Simulation summary

Task: estimate the HSE06 with spin–orbit coupling result for hole transport in monoclinic Ba2CaB2O6 (C2/m).
Answer: thermoelectric power at 600 K and a carrier density of 1e+18 cm⁻³ 783 uV/K, thermoelectric power at 600 K and a carrier density of 1e+19 cm⁻³ 585 uV/K, thermoelectric power at 600 K and a carrier density of 1e+20 cm⁻³ 388 uV/K and thermoelectric power at 600 K and a carrier density of 1e+21 cm⁻³ 197 uV/K

Q: What does r2SCAN give for tetragonal In3Gd2La (P4/mmm)?
A: The lowest optical phonon frequency at Γ (imaginary shown as negative) is 55.31 cm^-1.

Q: What does r2SCAN give for cubic RuMo3 (Pm-3n)?
A: The unscreened Drude plasma frequency ħω_p is 5.07 eV, the lowest bulk plasmon energy is 11.26 eV, the −ε′/ε″ (633 nm) is 0.31, the solar absorptance at zero transmittance is 28 %, the visible light transmittance of a 10 nm film is 11 % and the average interband ε₂ between 800 and 2500 nm is 86.

Task: estimate the r²SCAN+U result for monoclinic NpSr2Na2O6 (C2/m).
Answer: net magnetization 0.062 T

Q: What does r2SCAN give for cubic PdRuFe2(111) (Fm-3m)?
A: The specific surface energy is 2.37 J/m2.

Task: estimate the r2SCAN result for tetragonal PtU2C2 (I4/mmm).
Answer: worst-axis resistivity scaling figure of merit ρ0 × λ 50.9 ×10⁻¹⁶ Ω m² and transport spin polarization -39 %

Task: estimate the the study of doping limits (r²SCAN+rVV10, against HSE06's band edges) result for Cd3Se2S (Cmc21).
Answer: n-type doping limit below the conduction band minimum -0.83 eV, p-type pinning level E_pin − E_VBM -0.17 eV and larger of the n-type and p-type doping limits -0.17 eV

Q: What does PBEsol give for the point defect Sb_As in tetragonal RuTaBaAs2 (I-4m2) (sublattice concentration 1/10)?
A: The DOS within ~0.4 eV of EF is 0.555 states/eV per atom.